Simulation summary

Task: estimate the r2SCAN+rVV10 result for the VB(111)–Nb(110) interface.
Answer: interfacial distance 1.74 Å

Task: estimate the r2SCAN+rVV10 result for monolayer MoSe2 on NbN(100).
Answer: interlayer distance 2.893 Å, contact work function 3.131 eV and VL shift on addition of the two-dimensional layer 1.028 eV

Q: What does r2SCAN+rVV10 give for the bixbyite-type In<sub>2</sub>O<sub>3</sub>(110)–Ir(111) interface?
A: The interfacial distance is 1.77 Å.

Task: estimate the r2SCAN+rVV10 result for Pd(111) on BaO(001) (rock salt structure).
Answer: interfacial distance 2.42 Å